Simulation summary

BSi2As (I-42d), +1% biaxial strain in the (100) plane; DFT-HSE06; V/N: 16.4 Å^3/atom